DFT results

| formula | space group | functional | result |
|---|---|---|---|
| Nb3Se4 | P63/m | DFT-r2SCAN | volume of the conventional unit cell 308.3 Å³; number of atoms in the cell 14 |
| Zr7N6H2 | R-3m | DFT-r2SCAN | conventional cell volume (hexagonal axes) 514.8 Å³; number of formula units Z 3 |